Simulation summary

| Formula | Space group | Case | Functional | Mean density of states in a window of roughly ±0.2 eV centred on E<sub>F</sub> [states/eV per atom] |
|---|---|---|---|---|
| CoPtPd2Si5 | P3m1 | +1.5% uniaxial strain along [0001] | AM05 | 0.369 |